Calculated properties

We ran r²SCAN on GaTa2Te2 (C2/m) and found that its cell volume V is 1027 Å³ and its number of formula units Z is 8.
We ran MACE-MPA-0 (machine-learned potential) on GaCo5 (C2/m) and found that its unit cell volume (12 atoms) is 136.8 Å³ and its volume per atom is 11.40 Å³.
We ran r2SCAN+D3(BJ) on V3NbSe8 (Imm2) and found that its cell volume V is 503.8 Å³, its number of atoms in the cell is 24 and its volume per atom is 20.99 Å³.
We ran r2SCAN+rVV10 on MgTl3Li3Br8 (R-3m) and found that its volume of the unit cell (hexagonal axes, Z = 3) is 1262 Å³.
When NH6Mg3AlSi3O12 (P21) is calculated with HSE06, the conventional cell volume is 520.0 Å³ and the number of atoms in the cell is 52.
We ran PBE on Ga2InN3 (Cmc21) and found that its volume of the conventional unit cell (24 atoms) is 313.0 Å³.
We ran PBEsol on Al3In2AsSb4 (R3m) and found that its unit cell volume (hexagonal axes) is 899.1 Å³ and its number of formula units Z is 3.
We ran r²SCAN on Bi3Cs2Sb (R-3m) and found that its unit cell volume (hexagonal axes, 18 atoms) is 679.7 Å³.
We ran PBE on GeTiO4 (Cmmm) and found that its cell volume (Z = 2) is 123.3 Å³.
When Al3Au2PtZr2Hf (Amm2) is calculated with PBEsol, the unit cell volume (18 atoms) is 320.2 Å³ and the volume per atom is 17.79 Å³.
We ran PBEsol on Mg2Cd2SeTe3 (Cm) and found that its volume of the unit cell is 509.5 Å³ and its number of formula units Z is 2.
We ran LDA on hexagonal close-packed Ru and found that its volume of the unit cell is 26.25 Å³ and its number of atoms in the cell is 2.
When CrV2B6 (P6/mmm) is calculated with r²SCAN, the volume of the conventional unit cell (Z = 1) is 69.84 Å³.
When BAl7P8 (R3m) is calculated with PET-MAD-S 1.6 (machine-learned potential), the cell volume V (hexagonal axes) is 933.5 Å³ and the number of atoms in the cell is 48.
We ran r²SCAN on HfK2F6 (P-3m1) and found that its conventional cell volume (9 atoms) is 140.4 Å³.
When BiSb3Te6 (C2/c) is calculated with PBEsol, the conventional cell volume is 1240 Å³ and the number of formula units Z is 4.
When In2TeS (Pmn21) is calculated with PET-MAD-S 1.6+D3(BJ) (machine-learned potential), the unit cell volume is 222.1 Å³ and the number of formula units Z is 2.
We ran PBEsol on Mg2IrAl3 (P63/mmc) and found that its unit-cell volume is 199.0 Å³, its number of atoms in the cell is 12 and its volume per atom is 16.59 Å³.
When MoNb2O8 (Cmm2) is calculated with r²SCAN, the conventional cell volume (Z = 2) is 308.0 Å³.
When VS (Pnma) is calculated with PBEsol, the unit cell volume is 103.9 Å³ and the number of atoms in the cell is 8.
When InAlAsSb (R3m) is calculated with PBEsol, the conventional cell volume (hexagonal axes) is 273.9 Å³, the number of atoms in the cell is 12 and the volume per atom is 22.82 Å³.
We ran PBE on Pd3Pt3CoMn (P-4m2) and found that its volume of the unit cell (Z = 1) is 118.7 Å³.
We ran r²SCAN on MnFeNiH3 (Cmmm) and found that its volume of the unit cell (Z = 4) is 168.2 Å³.
We ran r2SCAN+rVV10 on Bi2ScS4 (R-3m) and found that its conventional cell volume (hexagonal axes, Z = 3) is 495.2 Å³.